Q: What does HSE06 give for WMoRhRu in Pmmm?
A: The unit cell volume is 57.51 Å³ and the number of formula units Z is 1.

Q: What does WC give for Ge6Se5Te in C2/m?
A: The unit-cell volume (Z = 2) is 559.7 Å³.

Task: estimate the AM05 result for CaO2 in I4/mmm.
Answer: cell volume V (6 atoms) 74.06 Å³ and volume per atom 12.34 Å³

Q: What does PBEsol give for Sn2Si7C in P1 (remark: doubtful: it relaxed to a cell whose proportions differ from the given one's by over 8%)?
A: The unit cell volume is 198.7 Å³ and the number of atoms in the cell is 10.

Task: estimate the rev-vdW-DF2 result for Cu in Fm-3m.
Answer: cell volume 48.12 Å³, number of atoms in the cell 4 and volume per atom 12.03 Å³

Task: estimate the PBEsol result for SnSi5Ge3C3 in Cm.
Answer: conventional cell volume (Z = 2) 385.7 Å³

Q: What does r2SCAN give for SnNiNb in P6_3/mmc?
A: The unit cell volume is 97.78 Å³ and the number of atoms in the cell is 6.

Task: estimate the r²SCAN+rVV10 result for TlSbTeSe in Cm.
Answer: cell volume V 252.0 Å³ and number of atoms in the cell 8

Task: estimate the CHGNet 0.3.0 (machine-learned potential) result for Cu2CaSrO4 in I4/mmm.
Answer: cell volume V 205.1 Å³ and number of formula units Z 2

Task: estimate the revPBE+D3 result for Pb2RbBr5 in I4/mcm.
Answer: unit-cell volume (Z = 4) 1032 Å³

Task: estimate the SevenNet-0 (machine-learned potential) result for Ni8LaCaSr2 in R3m.
Answer: unit cell volume (hexagonal axes) 593.5 Å³ and number of formula units Z 3

Task: estimate the HSE06+D3(BJ) result for Na2PtI4Br2 in P-1.
Answer: volume of the unit cell 276.5 Å³ and number of formula units Z 1